r²SCAN+rVV10 with HSE06 band edges gives N on Se's site in CdZnSe2 (Cm) (site 2a at 0.67 0 0.53, in the growth that favours it most) an E_f(q = +1, E_F = E_VBM) of 3.68 eV, an E_f(q = 0, E_F = E_VBM) of 3.11 eV and an E_f(q = -1, E_F = E_VBM) of 3.19 eV.

r²SCAN with HSE06 band edges predicts that an O dopant on a N site (ON) in TiMg₄N₄ (P-1, no. 2) (2i site at (0.34, 0.32, 0.53), under the growth conditions most favorable for the defect) (remark: further charges may be stable) has an E_f(q = +1, E_F = E_VBM) of -1.91 eV.

r²SCAN with HSE06 band edges predicts that a Ti monovacancy (VTi) in Ti₂Sr₅N₆ (C2/c, no. 15) (growth conditions giving the lowest defect formation energy) (remark: further charges may be stable) has an E_f(q = +4, E_F = E_VBM) of 0.42 eV, an E_f(q = +3, E_F = E_VBM) of 0.82 eV, an E_f(q = +2, E_F = E_VBM) of 0.21 eV, an E_f(q = +1, E_F = E_VBM) of 1.77 eV, an E_f(q = 0, E_F = E_VBM) of 3.33 eV and an E_f(q = -1, E_F = E_VBM) of 4.85 eV.

r²SCAN with HSE06 band edges gives a S-on-In antisite defect (SIn) in ε-diindium trisulfide (growth conditions giving the lowest defect formation energy) (remark: further charges may be stable) an E_f(q = +1, E_F = E_VBM) of 1.01 eV, an E_f(q = 0, E_F = E_VBM) of 2.29 eV and an E_f(q = -1, E_F = E_VBM) of 3.57 eV.

r²SCAN with HSE06 band edges gives Er vacancy in K4Er3ScO8 (R-3m) (in the growth that favours it most) an E_f(q = +1, E_F = E_VBM) of 4.02 eV, an E_f(q = -2, E_F = E_VBM) of 7.19 eV and an E_f(q = -3, E_F = E_VBM) of 9.28 eV.

r²SCAN with HSE06 band edges predicts that a N dopant on a S site (NS) in ZnAgPS₄ (Pna2₁, no. 33) (Wyckoff 4a (0.11, 0.75, 0.33), at the chemical potential limit that most favors the defect) (remark: further charges may be stable) has an E_f(q = +2, E_F = E_VBM) of 3.00 eV, an E_f(q = +1, E_F = E_VBM) of 2.98 eV, an E_f(q = 0, E_F = E_VBM) of 2.75 eV and an E_f(q = -1, E_F = E_VBM) of 3.52 eV.

r²SCAN with HSE06 band edges gives La on Sr's site in K2SrP4O12 (I-4) (in the growth that favours it most) (remark: further charges may be stable) an E_f(q = +1, E_F = E_VBM) of -4.05 eV.

r²SCAN with HSE06 band edges predicts that a B monovacancy (VB) in calcite-type scandium orthoborate (R-3c, no. 167) (growth conditions giving the lowest defect formation energy) has an E_f(q = +2, E_F = E_VBM) of 0.94 eV, an E_f(q = +1, E_F = E_VBM) of 2.39 eV, an E_f(q = 0, E_F = E_VBM) of 5.06 eV, an E_f(q = -1, E_F = E_VBM) of 7.40 eV, an E_f(q = -2, E_F = E_VBM) of 9.71 eV and an E_f(q = -3, E_F = E_VBM) of 12.45 eV.

r²SCAN with HSE06 band edges gives interstitial S in ZrOS (P213) (in the growth that favours it most) an E_f(q = +2, E_F = E_VBM) of 2.15 eV, an E_f(q = +1, E_F = E_VBM) of 2.99 eV, an E_f(q = 0, E_F = E_VBM) of 3.57 eV, an E_f(q = -1, E_F = E_VBM) of 7.14 eV and an E_f(q = -2, E_F = E_VBM) of 9.37 eV.

r²SCAN+rVV10 with HSE06 band edges gives Se on As's site in K3BAs2 (C2/c) (in the growth that favours it most) (remark: further charges may be stable) an E_f(q = +1, E_F = E_VBM) of 0.85 eV and an E_f(q = -1, E_F = E_VBM) of 4.28 eV.

r²SCAN with HSE06 band edges gives O on P's site in CaGa2P2 (P63/mmc) (in the growth that favours it most) (remark: further charges may be stable) an E_f(q = +1, E_F = E_VBM) of 2.69 eV, an E_f(q = 0, E_F = E_VBM) of 2.51 eV, an E_f(q = -1, E_F = E_VBM) of 2.52 eV and an E_f(q = -3, E_F = E_VBM) of 3.17 eV.

r²SCAN+rVV10 with HSE06 band edges predicts that a Li dopant on a Sn site (LiSn) in α-stannous sulfide (Pnma, no. 62) (growth conditions giving the lowest defect formation energy) has an E_f(q = 0, E_F = E_VBM) of 0.99 eV and an E_f(q = -1, E_F = E_VBM) of 0.99 eV.